## Ac3SbSe3 (space group R3c)
r2SCAN+rVV10 results
unit cell volume (hexagonal axes): 1301 Å³
number of formula units Z: 6

## SrO (space group P42/mnm)
PET-OMAD-S (machine-learned potential) results
unit cell volume: 175.9 Å³
number of formula units Z: 4

## CoPd5C2 (space group C2)
r2SCAN+rVV10 results
unit cell volume: 197.5 Å³
number of formula units Z: 2
volume per atom: 12.34 Å³

## W3Sb7 (space group Im-3m)
DFT (PBEsol) results
unit cell volume (Z = 4): 873.2 Å³
volume per atom: 21.83 Å³

## Cs2Rb2RhO4 (space group Cm)
vdW-DF-cx results
unit cell volume (18 atoms): 397.7 Å³

## PbFCl-type CaHCl (space group P4/nmm)
hybrid DFT (HSE06) results
unit cell volume (Z = 2): 101.3 Å³

## Na2Ga2OSe3 (space group C2)
DFT (r2SCAN) results
unit cell volume (Z = 2): 356.6 Å³

## Co2Hf3Si4 (space group C2/m)
DFT (PBEsol) results
unit cell volume (Z = 2): 263.7 Å³
volume per atom: 14.65 Å³

## TiMoAl2 (space group Imm2)
PET-OMat-S (machine-learned potential) results
unit cell volume (8 atoms): 125.7 Å³

## PbCdTe2 (space group R3m)
PET-OMat-S (machine-learned potential) results
unit cell volume (hexagonal axes): 506.1 Å³
number of atoms in the cell: 12

## orthorhombic beryllium silicon nitride (space group Pna2_1)
DFT (r2SCAN) results
unit cell volume: 133.3 Å³
number of atoms in the cell: 16

## Ta6CN2 (space group P312)
DFT (r2SCAN) results
unit cell volume: 121.2 Å³
number of atoms in the cell: 9